We ran DFT-r2SCAN on RuN$_{2}$ (ruthenium dinitride) (space group Pnnm, no. 58) and found that its average energy of a set of vacancies is 1.60 eV.